First-principles data

Task: estimate the the study of a defect (r2SCAN, along one configuration coordinate) result for Fe$_{\mathrm{In}}$ in bixbyite In$_2$O$_3$.
Answer: defect emission linewidth (FWHM) at T = 300 K 0.48 eV and total Huang-Rhys (HR) factor of the defect centre 16.5

Q: What does the study of a defect (r2SCAN, along one configuration coordinate) give for Be on Al's site in alpha-Al2O3 (R-3c)?
A: The defect emission linewidth (FWHM) at T = 300 K is 0.83 eV and the total Huang-Rhys (HR) factor of the defect centre is 17.8.